DFT results

MnCo$_4$ (#87) was studied in r2SCAN, where its spin polarisation at Fermi level equals -57 %.